AlGaO3 (space group Pna2_1, no. 33), silicon substituting for gallium, 4a site (0.18, 0.15, 0), most favorable growth conditions for the defect / r²SCAN with HSE06 band edges (remark: further charges may be stable) / formation energy ΔE_f with the Fermi level at the center of the bandgap -0.36 eV
CoIS (space group C2/m, no. 12), 2D form, 2-layer / LDA / surface electron affinity χ 4.86 eV
AlBaCa2 (space group P4mm, no. 99) / r²SCAN / Ba local moment 0.03 μB / Al local moment -0.03 μB
PdIn6Sb2 (space group P-62m) / r²SCAN+rVV10 / absorptive part of the interband relative permittivity at 0.5 eV 95 / absorptive part of the interband relative permittivity at 0.75 eV 83 / absorptive part of the interband relative permittivity at 1 eV 81 / absorptive part of the interband relative permittivity at 1.25 eV 73 / absorptive part of the interband relative permittivity at 1.5 eV 48 / absorptive part of the interband relative permittivity at 2 eV 28
Ba2BiSb2 (space group Immm) / PBEsol+SOC / plasma frequency 3.3 eV / rms Fermi velocity √⟨v_F²⟩ 0.61 ×10⁶ m/s / electron–phonon coupling-weighted log-average phonon energy ħω_log 7.2 meV / α²F(ω)/ω-weighted RMS phonon energy 8.4 meV / λ⟨ω²⟩ 58 meV² / phonon energy ħω where cumulative λ(ω) reaches λ/2 7.2 meV
Al2AsIn2P3 (space group P3m1, no. 156), neutral aluminum vacancy (next to 1 As and 3 P), 32-atom simulation cell / r²SCAN+D4 (remark: doubtful: the moment doesn't fit the electron count, so bands are partly filled on this k-mesh) / net spin magnetic moment per cell 1.554 μB / maximum site-projected spin moment 0.293 μB
Mg2Ni5B2As (space group P4/mbm) / r²SCAN / worst-axis ρ_0λ 17.6 ×10⁻¹⁶ Ω m²
Ba4Br6O (space group P6_3mc, no. 186), n-type carriers / r²SCAN+SOC / Seebeck coefficient (1e+18 cm⁻³ doping, 300 K) -604 μV K⁻¹ / Seebeck coefficient (1e+19 cm⁻³ doping, 300 K) -408 μV K⁻¹ / Seebeck coefficient (1e+20 cm⁻³ doping, 300 K) -227 μV K⁻¹ / Seebeck coefficient (1e+21 cm⁻³ doping, 300 K) -82 μV K⁻¹
MoSe4W (space group Cmm2, no. 35), fluorine substituting for selenium, Wyckoff 4e, x = 0, y = 0.12, z = 0.33 / r²SCAN+rVV10 with HSE06 band edges / number of singly occupied orbitals in the +1 charge state 0.00 / number of singly occupied orbitals in the 0 charge state 1
YInWO6 (space group P42nm) / r²SCAN / m_e* 2.10 m₀
Sc4BN5 (space group Ama2) / r²SCAN / density 3.93 g cm⁻³ / energy above the convex hull of competing phases 80 meV per atom / cohesive energy (E_coh) 6.56 eV atom⁻¹
F6LiRbZn (space group P312, no. 149), uniaxial strain ε = -1.5% along [0001] / LAK (remark: doubtful: the average over energy may be far from the value at the Fermi level itself, and can even change the other way) / average DOS within approximately ±0.2 eV of the Fermi level 1.129 states/eV per atom
AlMnS4Y (space group Imma, no. 74) / r²SCAN+SOC / magnetic anisotropy energy (MAE) 0.030 meV per magnetic atom
Al4C4Si (space group P6_3mc, no. 186) / r²SCAN / vibrational Helmholtz energy A_vib at 50 K 93 meV per atom / vibrational Helmholtz energy A_vib at 100 K 93 meV per atom / vibrational Helmholtz energy A_vib at 200 K 89 meV per atom / vibrational Helmholtz energy A_vib at 298 K 80 meV per atom / vibrational Helmholtz energy A_vib at 600 K 21 meV per atom / vibrational Helmholtz energy A_vib at 1000 K -108 meV per atom
TiRu2PtAl2 (space group Cmmm) / PET-OMat-S (machine-learned potential) / atomic volume 14.2 A^3/atom
SrCaMg2In4 (space group R-3m) / r²SCAN / first-neighbor distance r(Mg–In) 2.94 Å / first-neighbor distance r(Ca–In) 3.27 Å / first-neighbor distance r(Sr–In) 3.49 Å
NbNi5 (space group F-43m, no. 216), under 6 GPa / HSE / minimum optical phonon frequency ω_min at the Γ point (imaginary modes negative) 115.1 cm^-1
Al3As2Ga2Sb3 (space group R3m, no. 160), under 1.5 GPa / r²SCAN-L / atomic volume 25.9 A^3/atom
Ag2Ba3O9Pu (space group P-3m1, no. 164) / r²SCAN / average net Bader charge per Ag atom 1.11 e / average net Bader charge per Ba atom 1.62 e / average net Bader charge per Pu atom 2.65 e / average net Bader charge per O atom -1.08 e
Bi2O5Th (space group C2/m, no. 12) / r²SCAN+U / net magnetic moment μ 0.00 μ_B/atom
Ca2PtZn (space group P4/mmm, no. 123) / r²SCAN / formation enthalpy -0.59 eV atom⁻¹
orthorhombic CZSiS, n-type carriers / HSE06+SOC / maximum S²σ/τ at 300 K for abs(S) ≥ 100 μV/K 2.1 ×10¹⁰ W/(m K² s) / maximum S²σ/τ at 600 K for abs(S) ≥ 100 μV/K 29 ×10¹⁰ W/(m K² s)
AlYZn3 (space group I4mm, no. 107) / r²SCAN / worst-axis ρ_0λ 13.2 ×10⁻¹⁶ Ω m²
H6MgRb4 (space group P4/mnc, no. 128) / r²SCAN / r2SCAN band gap without spin-orbit coupling 2.58 eV